Calculated properties

* tin ditelluride (P3̄m1), (0001) slab, 17.1 Å thick film: DFT (PBEsol) surface energy per unit area 0.2 J/m²